Simulation summary

compound & space group & functional & remark & result \\
\hline
triclinic B6Be12Ge & P1, #1 & DFT-r2SCAN & - & conventional cell volume (19 atoms) 152.4 Å³ \\
trigonal Co4Cu3Ge2 & P-3m1, #164 & DFT-HSE06 & doubtful & conventional cell volume 116.8 Å³; number of formula units Z 1; volume per atom 12.98 Å³ \\
orthorhombic Ga2InLaPt & F222, #22 & DFT-r2SCAN & - & conventional cell volume 417.5 Å³; number of formula units Z 4; volume per atom 20.87 Å³ \\
cubic calcium zirconium trioxide & - & DFT-PBE & - & conventional cell volume (Z = 1) 70.86 Å³; volume per atom 14.17 Å³ \\
monoclinic AlGaIn2S2Se2 & Pm, #6 & rev-vdW-DF2 & - & conventional cell volume 208.9 Å³; number of atoms in the cell 8; volume per atom 26.11 Å³ \\
tetragonal CdO2Zn & P4/mmm, #123 & RPBE & - & conventional cell volume 49.05 Å³; number of formula units Z 1 \\
orthorhombic Ge5SiSn2 & Aem2, #39 & SevenNet-l3i5+D3(BJ) (machine-learned potential) & - & conventional cell volume 797.4 Å³; number of formula units Z 4 \\
trigonal Au2Pt & P-3m1, #164 & HISS & - & conventional cell volume 49.63 Å³; number of atoms in the cell 3 \\